First-principles data

compound & theory & remark & result & expt. \\
\hline
rhombohedral MoS₂(0001) contacted by 1T'-MoTe₂(001) & r²SCAN+rVV10 with HSE06 band edges & this method failed a lab check: a barrier's change between two metals on one substrate & n-type Schottky barrier 0.551 eV; p-type Schottky barrier 0.860 eV & the interface of MoTe2 with MoS2: conduction band offset 0.46 eV (in size, atomically thin van der Waals heterostructure, XPS and UV-Vis absorption), valence band offset 0.9 eV (in size, atomically thin van der Waals heterostructure, XPS and UV-Vis absorption) \\
andalusite-structured Al₂SiO₅(001)–Cu(111) interface & r²SCAN+rVV10 with HSE06 band edges & - & n-type Schottky barrier 3.68 eV & - \\
Zr₅Pb₃ contact to AlN(0001) & r²SCAN with HSE06 band edges & this method failed its lab check & n-type Schottky barrier 1.94 eV; p-type Schottky barrier 3.67 eV & - \\
Ta₅Si₃ contact to β-Ga₂O₃(100) & r²SCAN with HSE06 band edges & this method failed its lab check & n-type Schottky barrier 0.40 eV; p-type Schottky barrier 3.78 eV & - \\
monolayer MoTe2 on Sc(0001) & r²SCAN+rVV10 with HSE06 band edges & this method failed a lab check: a barrier's change between two contacts, against spectra & n-type Schottky barrier 0.564 eV; p-type Schottky barrier 0.812 eV & - \\
monoclinic tungsten trioxide-structured WO₃(001)–Pd(111) interface & r²SCAN+rVV10 with HSE06 band edges & - & n-type Schottky barrier 0.35 eV & - \\
hexagonal Si₃N₄(101̄0) contacted by MAX-phase V₂GaC(0001) & r²SCAN+rVV10 with HSE06 band edges & this method failed a lab check: a barrier's change between two metals on one substrate & n-type Schottky barrier 3.07 eV; p-type Schottky barrier 2.72 eV & - \\
orthorhombic Rb₂S₃(110) contacted by B₂₇-TiB(101) & r²SCAN+rVV10 with HSE06 band edges & this method failed a lab check: a barrier's change between two metals on one substrate & n-type Schottky barrier 2.00 eV; p-type Schottky barrier 0.40 eV & - \\
Co(0001) on BaF2(110) (fluorite structure) & r²SCAN+rVV10 with HSE06 band edges & - & n-type Schottky barrier 3.52 eV & - \\
Tl on InAlP2(110) & r²SCAN with HSE06 band edges & this method failed a lab check: a barrier's change between two contacts on one III–V crystal; this method failed a lab check: a barrier's change between two nitrides or other such compounds on Si or Ge & n-type Schottky barrier 1.25 eV; p-type Schottky barrier 0.98 eV & - \\
orthorhombic AlGaN₂(100) [wurtzite (11-20)] contacted by body-centered tetragonal In(110) & r²SCAN+rVV10 with HSE06 band edges & this method failed a lab check: a barrier's change between two metals on one substrate & n-type Schottky barrier 1.76 eV; p-type Schottky barrier 2.63 eV & - \\
amorphous Si0.8Hf0.2O1.71N0.19 on 3C-SiC & r²SCAN with hybrid band edges & a learned potential made the glass; this method failed its lab check & conduction-band offset ΔEc (barrier for electrons) 3.14 eV; valence-band offset ΔEv (barrier for holes) 2.196 eV & - \\
TaN contact to CdTe(001) & r²SCAN with HSE06 band edges & this method failed a lab check: a barrier's change between two contacts on one III–V crystal; this method failed a lab check: a barrier's change between two nitrides or other such compounds on Si or Ge & n-type Schottky barrier 0.413 eV; p-type Schottky barrier 0.830 eV & - \\
BaSi contact to Si(111) & r²SCAN with HSE06 band edges & - & n-type Schottky barrier 0.545 eV; p-type Schottky barrier 0.574 eV & - \\
cubic Rb₂PtCl₆(111) contacted by tetragonal WSi₂(110) & r²SCAN+rVV10 with HSE06 band edges & this method failed a lab check: a barrier's change between two metals on one substrate & n-type Schottky barrier 1.42 eV; p-type Schottky barrier 1.59 eV & - \\
chalcopyrite CuAlTe₂(110) contacted by fcc Ag(110) & r²SCAN+rVV10 with HSE06 band edges & this method failed a lab check: a barrier's change between two metals on one substrate & n-type Schottky barrier 1.43 eV; p-type Schottky barrier 0.682 eV & - \\
cubic BaS(100) contacted by orthorhombic Hf₃AlN(010) & r²SCAN+rVV10 with HSE06 band edges & this method failed a lab check: a barrier's change between two metals on one substrate & n-type Schottky barrier 0.13 eV; p-type Schottky barrier 2.93 eV & - \\
palmierite-type Ba₃P₂O₈(0001) contacted by cubic PrB₆(111) & r²SCAN+rVV10 with HSE06 band edges & this method failed a lab check: a barrier's change between two metals on one substrate; 4f levels left out & n-type Schottky barrier 3.42 eV; p-type Schottky barrier 3.64 eV & - \\
tetragonal MgSiAs₂(110) contacted by fcc Ag(100), fit 3 & r²SCAN+rVV10 with HSE06 band edges & this method failed a lab check: a barrier's change between two metals on one substrate & n-type Schottky barrier 0.848 eV; p-type Schottky barrier 0.909 eV & - \\
cubic ZnS(111)B contacted by fcc Al(111), fit 3 & r²SCAN+rVV10 with HSE06 band edges & this method failed a lab check: a barrier's change between two metals on one substrate & n-type Schottky barrier 1.35 eV; p-type Schottky barrier 2.05 eV & Al on ZnS: Schottky barrier for electrons 0.8 eV (300 K, vacuum cleaved, photoresponse) \\
orthorhombic perovskite-structured LaScO₃(001)–Pd(111) interface & r²SCAN+rVV10 with HSE06 band edges & - & n-type Schottky barrier 3.01 eV & - \\
trigonal La₂O₂S(0001) contacted by cubic V₃Sb(111) & r²SCAN+rVV10 with HSE06 band edges & this method failed a lab check: a barrier's change between two metals on one substrate & n-type Schottky barrier 0.80 eV; p-type Schottky barrier 3.28 eV & - \\
orthorhombic perovskite NaMgF₃(001) contacted by cubic TiN(100) & r²SCAN+rVV10 with HSE06 band edges & this method failed a lab check: a barrier's change between two metals on one substrate & n-type Schottky barrier 2.03 eV; p-type Schottky barrier 7.58 eV & - \\
Fm-3m Rh(100) on Pbca PdS2(001) & r²SCAN+rVV10 with HSE06 band edges & this method failed a lab check: a barrier's change between two metals on one substrate & n-type Schottky barrier 0.345 eV; p-type Schottky barrier 0.560 eV & - \\